glassy (SiO₂)₀.₇₆₅(B₂O₃)₀.₂₃₅; r2SCAN+rVV10 (remark: a learned potential made the glass); S_vib(300 K): 1.67 k_B per atom; ZPVE: 114 meV atom⁻¹